When Na4Pd2TeSe2S (No. 8) is calculated with HSE06 with spin-orbit coupling, the band gap with spin-orbit coupling in HSE06 is 1.43 eV, the spin splitting at the valence edge in HSE06 is 54 meV, the linear coefficient of the valence edge's spin splitting in HSE06 is 0.29 eV Å, the share of Rashba's pattern in the valence edge's spins in HSE06 is 10 %, the share of the valence edge's spins on one axis in HSE06 is 75 % and the overall share of the valence edge's spins on one axis in HSE06 is 75 %.